HfZrTiN3 in Imm2; PBE; volume of the unit cell (Z = 2): 134.8 Å³
PbPtO3 in Pnma; r2SCAN; volume of the unit cell (20 atoms): 276.0 Å³; volume per atom: 13.80 Å³